Computed values

With r²SCAN, we obtain for GdMo2Al4 in I4/mmm a maximum local moment m_max of 7.14 μB, a net magnetization of 0.68 T, a spin polarization ratio at the Fermi energy (absolute value) of 20 % and a magnetic energy difference ΔE = E_other − EFM (lowest-energy other order) of 27 meV per magnetic atom.
With r²SCAN+rVV10, we obtain for SnReCl8 in P2 a maximum local moment m_max of 1.57 μB, a net magnetization of 0.00 T and a magnetic energy difference ΔE = E_other − EFM (lowest-energy other order) of -22.3 meV per magnetic atom.